With r2SCAN+D3(BJ), we obtain for GaInO$_{6}$Zn$_{3}$ (R3m, #160) a volume of the unit cell (hexagonal axes) of 384.2 Å³ and a number of atoms in the cell of 33.